Within r2SCAN, Nb<sub>3</sub>Ni<sub>4</sub> (I4/mmm) (under biaxial strain of -0.75% in the (110) plane) is found to have a strain perpendicular to the (110) plane of 0.665 %.
CuAl2-type FeGe<sub>2</sub> (under biaxial strain of +1.6% in the (110) plane) was studied in r2SCAN, where its strain perpendicular to the (110) plane equals -0.464 %.